DFT results

formula & space group & case & functional & remark & result \\
\hline
CdHgTeS & R3m, no. 160 & valence-band holes & HSE06 + SOC & - & S at carrier concentration 1e+20 cm⁻³ and T = 300 K 59 μV/K \\
CuGa3As2Te2 & P-4m2 & electrons & r2SCAN + SOC & The undoped crystal's own electrons and holes change the coefficient by 10 μV/K or more up to 10¹⁸ per cm³ at 600 K and up to 10¹⁹ at 900 K, and the second set's often at heavier doping and lower temperature too. Those values hang on the gap, and on giving electrons and holes the same relaxation time. r2SCAN usually makes a gap too narrow. HSE06 gives these bands a gap of 0.80 eV & S at carrier concentration 1e+18 cm⁻³ and T = 300 K -270 μV/K; S at carrier concentration 1e+19 cm⁻³ and T = 300 K -143 μV/K; S at carrier concentration 1e+20 cm⁻³ and T = 300 K -53 μV/K \\
beta-silver tetraiodomercurate & - & electron transport & HSE06 + SOC & - & S at carrier concentration 1e+18 cm⁻³ and T = 300 K -322 μV/K; S at carrier concentration 1e+19 cm⁻³ and T = 300 K -143 μV/K; S at carrier concentration 1e+20 cm⁻³ and T = 300 K -41 μV/K \\
barite-type rubidium perchlorate & - & electron transport & r2SCAN + SOC & - & S at carrier concentration 1e+18 cm⁻³ and T = 300 K -421 μV/K; S at carrier concentration 1e+19 cm⁻³ and T = 300 K -229 μV/K; S at carrier concentration 1e+20 cm⁻³ and T = 300 K -77 μV/K \\
monoclinic germanium phosphide & - & electron transport & r2SCAN + SOC & The undoped crystal's own electrons and holes change the coefficient by 10 μV/K or more up to 10¹⁹ per cm³ at 900 K, and the second set's often at heavier doping and lower temperature too. Those values hang on the gap, and on giving electrons and holes the same relaxation time. r2SCAN usually makes a gap too narrow. HSE06 gives these bands a gap of 1.10 eV & S at carrier concentration 1e+18 cm⁻³ and T = 300 K -484 μV/K; S at carrier concentration 1e+19 cm⁻³ and T = 300 K -293 μV/K; S at carrier concentration 1e+20 cm⁻³ and T = 300 K -144 μV/K; S at carrier concentration 1e+21 cm⁻³ and T = 300 K -63 μV/K \\
NbO₅As & P4/n, no. 85 & electron transport & r2SCAN + SOC & - & S at carrier concentration 1e+18 cm⁻³ and T = 300 K -515 μV/K; S at carrier concentration 1e+19 cm⁻³ and T = 300 K -319 μV/K; S at carrier concentration 1e+20 cm⁻³ and T = 300 K -143 μV/K; S at carrier concentration 1e+21 cm⁻³ and T = 300 K -37 μV/K \\
IrLi₃H₆ & Pnma, no. 62 & valence-band holes & HSE06 + SOC & - & S at carrier concentration 1e+18 cm⁻³ and T = 300 K 604 μV/K; S at carrier concentration 1e+19 cm⁻³ and T = 300 K 407 μV/K; S at carrier concentration 1e+20 cm⁻³ and T = 300 K 226 μV/K \\
Bi₂BaF₁₂ & P-1, no. 2 & electron transport & r2SCAN + SOC & - & S at carrier concentration 1e+18 cm⁻³ and T = 300 K -488 μV/K; S at carrier concentration 1e+19 cm⁻³ and T = 300 K -293 μV/K; S at carrier concentration 1e+20 cm⁻³ and T = 300 K -121 μV/K; S at carrier concentration 1e+21 cm⁻³ and T = 300 K -25 μV/K \\
Sr2CaP2 & Cmc21 & holes & r2SCAN + SOC & - & S at carrier concentration 1e+18 cm⁻³ and T = 300 K 506 μV/K; S at carrier concentration 1e+19 cm⁻³ and T = 300 K 312 μV/K; S at carrier concentration 1e+20 cm⁻³ and T = 300 K 144 μV/K; S at carrier concentration 1e+21 cm⁻³ and T = 300 K 42 μV/K \\
SrCaB5O9Cl·H2O & P1 & holes & HSE06 + SOC & - & S at carrier concentration 1e+18 cm⁻³ and T = 300 K 702 μV/K; S at carrier concentration 1e+19 cm⁻³ and T = 300 K 504 μV/K; S at carrier concentration 1e+20 cm⁻³ and T = 300 K 307 μV/K; S at carrier concentration 1e+21 cm⁻³ and T = 300 K 120 μV/K \\
BiSrO₃ & C2/c, no. 15 & valence-band holes & HSE06 + SOC & - & S at carrier concentration 1e+18 cm⁻³ and T = 300 K 675 μV/K; S at carrier concentration 1e+19 cm⁻³ and T = 300 K 477 μV/K; S at carrier concentration 1e+20 cm⁻³ and T = 300 K 279 μV/K; S at carrier concentration 1e+21 cm⁻³ and T = 300 K 84 μV/K \\
defect chalcopyrite Al₂HgSe₄ & - & electron transport & r2SCAN + SOC & - & S at carrier concentration 1e+18 cm⁻³ and T = 300 K -293 μV/K; S at carrier concentration 1e+19 cm⁻³ and T = 300 K -121 μV/K; S at carrier concentration 1e+20 cm⁻³ and T = 300 K -34 μV/K \\
orthorhombic distrontium silicide & - & electron transport & HSE06 + SOC & - & S at carrier concentration 1e+18 cm⁻³ and T = 300 K -349 μV/K; S at carrier concentration 1e+19 cm⁻³ and T = 300 K -165 μV/K; S at carrier concentration 1e+20 cm⁻³ and T = 300 K -48 μV/K; S at carrier concentration 1e+21 cm⁻³ and T = 300 K -42 μV/K \\
Ag₉BS₆ & P1, no. 1 & electron transport & r2SCAN + SOC & The undoped crystal's own electrons and holes change the coefficient by 10 μV/K or more up to 10¹⁸ per cm³ at 900 K, and the second set's often at heavier doping and lower temperature too. Those values hang on the gap, and on giving electrons and holes the same relaxation time. r2SCAN usually makes a gap too narrow. HSE06 gives these bands a gap of 1.17 eV & S at carrier concentration 1e+18 cm⁻³ and T = 300 K -268 μV/K; S at carrier concentration 1e+19 cm⁻³ and T = 300 K -105 μV/K; S at carrier concentration 1e+20 cm⁻³ and T = 300 K -30 μV/K \\
RePbO₄Cl & Pmn2₁, no. 31 & valence-band holes & HSE06 + SOC & - & S at carrier concentration 1e+18 cm⁻³ and T = 300 K 668 μV/K; S at carrier concentration 1e+19 cm⁻³ and T = 300 K 470 μV/K; S at carrier concentration 1e+20 cm⁻³ and T = 300 K 274 μV/K; S at carrier concentration 1e+21 cm⁻³ and T = 300 K 96 μV/K \\
barium zincate & Cmcm, no. 63 & electron transport & r2SCAN + SOC & - & S at carrier concentration 1e+18 cm⁻³ and T = 300 K -361 μV/K; S at carrier concentration 1e+19 cm⁻³ and T = 300 K -176 μV/K; S at carrier concentration 1e+20 cm⁻³ and T = 300 K -51 μV/K \\